[HSE06] CdCu2SSnTe3 in Cm: calculated band gap = 0.73 eV